Computed values

1. hexagonal titanium palladium germanide (TiPdGe) [#189]: r2SCAN cell volume (9 atoms) 139.9 Å³